Simulation summary

| formula | functional | remark | result |
|---|---|---|---|
| cubic ScPt3(100)/cubic RbBr(100), lattice match 3 | r2SCAN+rVV10 with HSE06 band edges | this method failed a lab check: a barrier's change between two metals on one substrate | n-type Schottky barrier 2.36 eV; p-type Schottky barrier 3.00 eV |
| orthorhombic Cu2GeTe3(010)/pyrite-type RuSe2(100) | r2SCAN+rVV10 with HSE06 band edges | this method failed a lab check: a barrier's change between two metals on one substrate | n-type Schottky barrier 0.15 eV; p-type Schottky barrier 1.08 eV |
| Nb3In contact on 3C-SiC(110) | r2SCAN with HSE06 band edges | this method failed its lab check | n-type Schottky barrier 0.23 eV; p-type Schottky barrier 1.99 eV |
| KCl(001)–Rh(111) interface | r2SCAN+rVV10 with HSE06 band edges | - | n-type Schottky barrier 2.86 eV |